Simulation summary

monoclinic AlInGa2N2As2 (Pm, monoclinic), +4.5% biaxial (001) strain at constant perpendicular cell length | DFT (r2SCAN) | ΔE vs. the undeformed cell 51.95 meV/atom | mean in-plane stress σ∥ (positive = tensile) 9.693 GPa
cubic Rb2NaCdF6 (Fm-3m, cubic) | DFT (r2SCAN) | rubidium electric field gradient (Vzz) 0.00 ×10²¹ V/m² | sodium electric field gradient (Vzz) 0.00 ×10²¹ V/m² | cadmium electric field gradient (Vzz) 0.00 ×10²¹ V/m² | fluorine electric field gradient (Vzz) 12.0 ×10²¹ V/m² | electric field gradient asymmetry η at the fluorine nucleus 0.00
cubic K2UTcO6 (Fm-3m, cubic) | DFT (r2SCAN) | distance to the convex hull 0.0 meV/atom | E_coh 5.57 eV per atom | mass density 6.16 g/cm^3 | formation enthalpy with spin-orbit coupling -2.546 eV per atom
Hf-Al-Zr-Si-O glass (cation ratio Hf:Al:Zr:Si = 60:20:14:6) | r²SCAN+rVV10 (remark: a learned potential made the glass) | ρ 7.49 g/cm^3
rhombohedral LaIr3 (R-3m, rhombohedral) | DFT (r2SCAN) | G-modulus 44.8 GPa | E 125 GPa | Poisson coefficient 0.39 | mass density 16 g/cm^3 | bulk modulus under hydrostatic loading 197 GPa | universal anisotropy index A^U 4.7
P-6m2 WN(10-12) on Pm-3m SrTiO3(100) | r²SCAN+rVV10 with HSE06 band edges (remark: this method failed a lab check: a barrier's change between two metals on one substrate) | ΦBn 0.362 eV | ΦBp 2.97 eV
cubic Ru2MnGe (Fm-3m, cubic) | DFT (r2SCAN) (remark: without LO-TO splitting) | highest Γ-point phonon frequency 268 cm⁻¹
orthorhombic FeSe2 (101) deposited on tetragonal ZnGa2Te4 (001), lattice match 3 | r²SCAN+rVV10 | work of separation per unit area 0.856 J/m^2 | shortest interfacial contact distance 2.53 angstrom | interface dipole barrier 0.265 eV